First-principles data

crystal  symmetry  theory  E_hull [meV per atom]  E_coh [eV/atom]  density of states at the Fermi level [per eV per atom]  Sommerfeld parameter γ from the bare DOS at E_F [mJ/(mol K²)]  density [g/cm^3]  formation energy per atom including spin-orbit coupling [eV/atom]
Mo2Rh5Pt2  C2/m  r²SCAN  69  5.74  0.85  18.09  14  -0.196